DFT results

We ran DFT (r2SCAN) on ScPtIn (P-62m) and found that its maximum phonon energy is 28 meV.
When CaIr₂Ge₂ (I4/mmm) is calculated with PBEsol with spin–orbit coupling, the maximum phonon energy is 38 meV.
We ran PBEsol on HSE06 bands on holes in the valence band of monoclinic ZrO₂ and found that its maximum phonon energy is 101 meV.